Simulation summary

We ran HSE06 on NiRhBO5 (P-1) and found that its size of the largest magnetic moment inside any nickel atomic sphere is 1.62 μB, its size of the largest magnetic moment inside any rhodium atomic sphere is 0.78 μB and its size of the largest magnetic moment inside any oxygen atomic sphere is 0.32 μB.
When YNi4Zn (F-43m) is calculated with r²SCAN, the DOS at E_F is 0.62 per eV per atom.
When CsAcMo2O7 (P4/mmm) is calculated with r2SCAN+U, the mean Bader basin volume V_Bader of Cs is 34.3 Å^3, the mean Bader basin volume V_Bader of Ac is 19.0 Å^3, the mean Bader basin volume V_Bader of Mo is 9.8 Å^3 and the mean Bader basin volume V_Bader of O is 14.0 Å^3.
When LaPtGe₂Sn (#107) is calculated with r2SCAN-L, the calculated bandgap energy is 0.00 eV.
We ran GGA-PBEsol on the Ba₄N₂HBr (112̄0) surface (#166) (10.0 Å thick film) and found that its CBM depth below vacuum is 1.38 eV.
As measured, K2BaSnTe4 (cubic) has a density of 4.745 g/cm³ (single crystal, calculated from X-ray cell). When K2BaSnTe4 (P21212) (no spin) is calculated with HSE06, the calculated E_g (direct) is 1.72 eV and the crystal density is 4.43 g/cm3.
We ran PET-MAD-S 1.6+D3(BJ) (machine-learned potential) on β-vanadium pentoxide (ε_[100] = +2.4%, uniaxial) and found that its E(ε) − E(0) is 2.227 meV atom⁻¹ and its uniaxial stress σ (positive in tension) is 2.395 GPa.
When CaPd3Al (Cm) is calculated with r²SCAN, the mean Bader basin volume V_Bader of Ca is 13.1 Å^3, the mean Bader basin volume V_Bader of Pd is 23.0 Å^3 and the mean Bader basin volume V_Bader of Al is 7.9 Å^3.